Calculated properties

formula & symmetry & method & result \\
\hline
triclinic mercury zinc neptunium oxide (HgZn$_{2}$NpO$_{6}$) & P$\bar{1}$ & r2SCAN & volume of the unit cell 145.6 Å³; number of atoms in the cell 10 \\
rhombohedral Ta$_{3}$W$_{2}$ intermetallic & R$\bar{3}$m & PET-OMAD-S (machine-learned potential) & unit cell volume (hexagonal axes) 252.0 Å³; number of atoms in the cell 15 \\
rock salt NTh & - & r2SCAN & unit cell volume (8 atoms) 138.1 Å³ \\
YZr3Al8 & P3m1 & PET-OMat-S (machine-learned potential) & conventional cell volume 220.3 Å³; number of atoms in the cell 12; volume per atom 18.36 Å³ \\
Mn3P4O6F6 & I-43m & PBE+U & unit cell volume (38 atoms) 578.7 Å³ \\
BaTiIr6Si4 & P6/mmm & PBEsol & volume of the unit cell 195.5 Å³; number of formula units Z 1 \\
cubic TiAg$_{2}$In intermetallic & F$\bar{4}$3m & LDA & volume of the conventional unit cell 270.4 Å³; number of formula units Z 4 \\
rhombohedral yttrium zinc nitride (YZn$_{3}$N$_{3}$) & R$\bar{3}$m & HSE06 & unit cell volume (hexagonal axes) 518.3 Å³; number of atoms in the cell 42; volume per atom 12.34 Å³ \\
cubic copper arsenide (Cu$_{3}$As) & Pm$\bar{3}$m & rev-vdW-DF2 & conventional cell volume (4 atoms) 98.40 Å³ \\
monoclinic calcium niobium selenide (CaNb$_{2}$Se$_{6}$) & C2/m & MS-B86bl & conventional cell volume 520.5 Å³; number of formula units Z 2 \\
marokite (CaMn$_{2}$O$_{4}$) & - & r2SCAN+U & volume of the unit cell 306.3 Å³; number of formula units Z 4 \\
B2 AlPd & Pm$\bar{3}$m & r2SCAN+D4 & conventional cell volume 28.16 Å³; number of formula units Z 1 \\
Si7C & P-4m2 & GFN1-xTB (tight binding) & unit cell volume (8 atoms) 150.5 Å³ \\
tetragonal Cd$_{2}$S$_{4}$Si & I$\bar{4}$2m & PBEsol & volume of the unit cell 335.1 Å³; number of atoms in the cell 14; volume per atom 23.93 Å³ \\
rhombohedral copper titanium bromide (Cu$_{2}$TiBr$_{6}$) & R$\bar{3}$ & rVV10 & cell volume V (hexagonal axes, 27 atoms) 701.3 Å³ \\
rhombohedral cesium cerium cobalt chloride (CsCeCo$_{2}$Cl$_{8}$) & R$\bar{3}$ & r2SCAN+U+rVV10 & volume of the conventional unit cell (hexagonal axes, Z = 3) 1011 Å³ \\
orthorhombic scandium zinc germanide (Sc$_{2}$Zn$_{3}$Ge) & Fmmm & r2SCAN & conventional cell volume 820.8 Å³; number of formula units Z 8 \\
orthorhombic barium indium oxide (Ba$_{2}$In$_{2}$O$_{5}$) & Ima2 & PBEsol & cell volume V 604.8 Å³; number of atoms in the cell 36 \\
orthorhombic TcPd$_{2}$ intermetallic & Immm & r2SCAN & volume of the conventional unit cell (6 atoms) 87.48 Å³ \\
Na2Zn(PO4)(OH) & P21/c & r2SCAN+rVV10 & cell volume V (40 atoms) 461.6 Å³; volume per atom 11.54 Å³ \\
monoclinic gallium vanadium oxide (GaVO$_{4}$) & C2/m & r2SCAN+rVV10 & conventional cell volume (Z = 4) 269.2 Å³ \\
Sc4Zr2Al2ON & I4/mmm & PET-OMat-S (machine-learned potential) & cell volume V 344.0 Å³; number of atoms in the cell 20 \\
rhombohedral AlAsSZn & R3m & HSE06+D3 & volume of the conventional unit cell (hexagonal axes, 12 atoms) 248.3 Å³ \\
hexagonal Zr$_{6}$NiBi$_{2}$ intermetallic & P$\bar{6}$2m & r2SCAN & volume of the unit cell (Z = 1) 199.4 Å³; volume per atom 22.16 Å³ \\